Calculated properties

Crystal; Space group; Case; Theory; Result
tetragonal USbS; P4/nmm, no. 129; -; LDA (VWN); "density of states within about 0.2 eV of the Fermi level 1.963 states/eV per atom; spin polarisation near the Fermi level 81.12 %; largest spin moment on one atom 2.162 μB"
ScTiMn4; F-43m; spins parallel; WC; "density of states within about 0.2 eV of the Fermi level 1.212 states/eV per atom; spin polarisation near the Fermi level 37.14 %; largest spin moment on one atom 0.463 μB"
rhombohedral Al5NAs2Sb2; R3m, no. 160; -; GGA-PBEsol; density of states within about 0.2 eV of the Fermi level 0.125 states/eV per atom
monoclinic V5Ni; P2/m, no. 10; biaxially strained by +1.5% in the (001) plane, cell otherwise fixed; HSE; "density of states within about 0.2 eV of the Fermi level 0.851 states/eV per atom; energy relative to the unstrained cell 7.904 meV/atom; mean in-plane stress, positive in tension 6.343 GPa"
(101)-oriented tetragonal Hf4GeSi surface; P4/mcc, no. 124; film thickness 6.1 Å; r²SCAN; density of states within about 0.2 eV of the Fermi level 0.747 states/eV per atom
tetragonal Hf5TiRh4; P4/mmm, no. 123; -; r2SCAN+SOC; density of states within about 0.2 eV of the Fermi level 0.782 states/eV per atom
SrZn3Ga; I4mm; +1.5% biaxial strain in the (110) plane; r²SCAN; "density of states within about 0.2 eV of the Fermi level 0.427 states/eV per atom; energy relative to the unstrained cell 2.473 meV/atom; mean in-plane stress, positive in tension 1.453 GPa"
cubic AgSF6; Fm-3m, no. 225; -; LDA+SOC; density of states within about 0.2 eV of the Fermi level 0.175 states/eV per atom
NiAs-type aluminum monophosphide; P63/mmc, no. 194; under biaxial strain of -1.5% in the (11-20) plane; WC; density of states within about 0.2 eV of the Fermi level 0.144 states/eV per atom
(10-10)-oriented hexagonal Zr6Ga2Al surface; P-62m, no. 189; film thickness 13.0 Å; GGA-PBEsol; density of states within about 0.2 eV of the Fermi level 1.437 states/eV per atom
tetragonal BaFe2PAs; I4mm, no. 107; uniaxial strain ε = -1.5% along [100]; GGA-PBEsol; "density of states within about 0.2 eV of the Fermi level 0.603 states/eV per atom; energy relative to the unstrained cell 1.759 meV/atom; uniaxial stress, positive in tension -2.058 GPa"
hexagonal YCuSn; P63mc, no. 186; -; r2SCAN+SOC; density of states within about 0.2 eV of the Fermi level 0.133 states/eV per atom